{"compound": "CoPt4Cu3", "space_group": "I4/mmm, No. 139", "method": "GGA-PBEsol", "cell volume [Å³]": 211.4, "number of atoms in the cell": 16}
{"compound": "CuZn", "space_group": "P4/nmm, No. 129", "method": "r²SCAN", "conventional cell volume [Å³]": 100.1, "number of atoms in the cell": 8}
{"compound": "Ta3Ir3Cu4", "space_group": "P3m1", "method": "r²SCAN", "cell volume V [Å³]": 146.0, "number of formula units Z": 1}
{"compound": "HfZr2In", "space_group": "P4/mmm", "method": "PET-OMat-S (machine-learned potential)", "unit-cell volume (4 atoms) [Å³]": 88.76}
{"compound": "Cd5SSe2Te2", "space_group": "R3m, No. 160", "method": "PET-OMAD-S+D3(BJ) (machine-learned potential)", "cell volume V (hexagonal axes, 30 atoms) [Å³]": 862.2}
{"compound": "Pb5SO8", "space_group": "P21/c", "method": "GGA-PBEsol", "unit cell volume [Å³]": 990.8, "number of atoms in the cell": 56}
{"compound": "Sr3ZnO4", "space_group": "Pm-3m, No. 221", "method": "HSE03", "unit cell volume (Z = 1) [Å³]": 125.2}
{"compound": "TiSiC2", "space_group": "P-4m2, No. 115", "method": "PET-MAD-S 1.6 (machine-learned potential)", "volume of the conventional unit cell [Å³]": 46.72, "number of atoms in the cell": 4, "volume per atom [Å³]": 11.68}
{"compound": "ordered Sn0.5Si0.5O2", "space_group": "Pmma, No. 51", "method": "LDA", "unit cell volume (12 atoms) [Å³]": 266.7}
{"compound": "Ga4P2AsSb", "space_group": "R3m, No. 160", "method": "GFN1-xTB (tight binding)", "cell volume V (hexagonal axes) [Å³]": 584.6, "number of formula units Z": 3}
{"compound": "AgTlTe", "space_group": "Pnma, No. 62", "method": "GGA-PBE", "cell volume V [Å³]": 348.6, "number of atoms in the cell": 12}
{"compound": "YSbO3", "space_group": "R-3, No. 148", "method": "r²SCAN+U", "volume of the conventional unit cell (hexagonal axes, Z = 6) [Å³]": 570.0}